{"compound": "GaZnRh2", "space_group": "Fm-3m", "method": "DFT-r2SCAN", "unscreened intraband plasma energy [eV]": 6.07, "lowest plasmon excitation energy [eV]": 14.28, "solar absorptance α_s (opaque) [%]": 43, "daylight transmission at 10 nm thickness [%]": 26, "average interband dielectric loss factor ε″ over the 800–2500 nm band": 13}
{"compound": "GaZn11Sr", "space_group": "C2/m", "method": "DFT-r2SCAN", "σ_abs/V for a small spherical nanoparticle in water at λ = 400–700 nm [μm²/μm³]": 7.4, "σ_abs/V for a small spherical nanoparticle in water at λ = 700–1350 nm [μm²/μm³]": 2.3}
{"compound": "P63/mmc WSe2(0001) on Fdd2 Au2O3(100)", "method": "r2SCAN+rVV10", "work of separation [J/m²]": 0.47, "minimum interfacial distance [Å]": 2.97, "interfacial dipole shift [eV]": -1.08}
{"compound": "TcPbCl6", "space_group": "C2/m", "method": "r2SCAN+rVV10", "mean Tc spin magnetic moment including the spin polarization it induces [μ_B]": 3}
{"compound": "HgZn3Se2Te2", "space_group": "Cm", "method": "GLLB-SC", "hole eff. mass (directional harmonic avg.) [m_0]": 0.171}
{"compound": "Zn3CdS4", "space_group": "P-43m", "system": "Li at the Zn position (LiZn)", "method": "r2SCAN with HSE06 band edges", "remark": "further charges may be stable", "charge-state transition level (0/-1) referenced to the VBM [eV]": 0.26, "charge-state transition level (0/-1) under the CBM [eV]": 2.68}
{"compound": "WTi3(100) surface", "space_group": "Fm-3m", "system": "top layer 2 Ti, then TiW", "method": "DFT-r2SCAN", "E_vac − E_F [eV]": 3.3}
{"compound": "Fe4RuIrAl6", "space_group": "I4/mmm", "method": "DFT-r2SCAN", "remark": "doubtful", "formation enthalpy [eV per atom]": -0.4}